Within r2SCAN+rVV10, the (0001) facet of Ba3Al3P5 (barium aluminum phosphide) (R-3c) (outermost layer 3 Ba, subsurface 3 P) is found to have a tensile surface stress averaged over directions of 0.1 N/m.